Calculated properties

When WP in I41md is calculated with DFT-PBEsol, the volume of the unit cell (Z = 4) is 114.6 Å³.
We ran DFT-PBEsol on hexagonal BaHgSn in P-6m2 and found that its volume of the unit cell is 99.57 Å³ and its number of formula units Z is 1.
We ran DFT-r2SCAN on melilite-type Sr<sub>2</sub>ZnSi<sub>2</sub>O<sub>7</sub> and found that its volume of the unit cell is 331.0 Å³ and its number of formula units Z is 2.
When Fe3Ni in Immm is calculated with DFT-PBEsol, the volume of the unit cell (8 atoms) is 88.48 Å³ and the volume per atom is 11.06 Å³.
We ran r2SCAN+rVV10 on trigonal Nb<sub>3</sub>Mo<sub>11</sub>P<sub>7</sub>S<sub>14</sub> in P321 and found that its volume of the unit cell is 1214 Å³, its number of atoms in the cell is 70 and its volume per atom is 17.35 Å³.
When tetragonal NaCuF<sub>2</sub> in P4/mmm is calculated with DFT-PBE, the volume of the unit cell is 49.75 Å³ and the number of formula units Z is 1.
We ran DFT (LDA) on rhombohedral CuInPI in R3m and found that its volume of the unit cell (hexagonal axes) is 304.4 Å³ and its number of atoms in the cell is 12.
We ran DFT-PBE on AuCuSnBi in P2/m and found that its volume of the unit cell (8 atoms) is 183.2 Å³ and its volume per atom is 22.90 Å³.